Computed values

According to DFT (PBEsol), Ge_Al (next to 4 Rh and 4 Ru) in Al3CoRhRu (P4mm) (1 in 12) has a substitution energy of 0.75 eV.
According to DFT (r2SCAN), LaRuGeF (P4/nmm) has a bulk modulus of 106 GPa.